Calculated properties

| Formula | Symmetry | Functional | Energy of formation [eV/atom] |
|---|---|---|---|
| Rh2RuTe6 | C2/m | r2SCAN+rVV10 | -0.45 |
| lanthanum cobalt iridium germanide LaCoIrGe2 | I-4m2, #119 | DFT-r2SCAN | -0.69 |
| barium zinc titanium nitride BaZnTi2N4 | P-62c, #190 | DFT-r2SCAN | -1.28 |